| Compound | Symmetry | Case | lab value | Method | Remark | Result |
|---|---|---|---|---|---|---|
| tetragonal AlFeCo2 | P4/mmm, tetragonal | - | AlFeCo2 (Fm-3m): saturation moment per atom 1.24 μB (bulk) | r²SCAN | - | magnetic moment 1.3 μB per atom |
| orthorhombic GaY2SbO7 (010) surface | Imma, orthorhombic | - | - | r²SCAN | - | surface energy 1.3 J/m² |
| Fe3Ti2SiO10 | P1 | - | - | r2SCAN+U | - | density 3.89 g/cm³; energy above competing phases 91 meV/atom |
| triclinic Fe3Co2P6TeO24 | P1, triclinic | - | - | r2SCAN+U | - | other spins edge below the valence band top 0.73 eV; other spins edge above the conduction band bottom 1.59 eV |
| tetragonal InCuSr2O3S | P4/nmm, tetragonal | (001) in-plane biaxial strain of -0.8% | - | SevenNet-0 (machine-learned potential) | without LO-TO splitting | highest zone-center phonon 621 cm⁻¹ |
| tetragonal Sn2ZrSc3 | P-4m2, tetragonal | - | - | r²SCAN | - | formation energy -0.6 eV per atom |
| B1 strontium selenide | - | - | - | r2SCAN+rVV10 | - | electrons per atom (filled shells, Se 4p) 5.5; band centre from the valence band top (filled shells, Se 4p) -1.19 eV |
| tetragonal KHCl2 | I4/mcm, tetragonal | - | - | LAK | doubtful | hole mass (harmonic mean over directions) 1.353 m_e |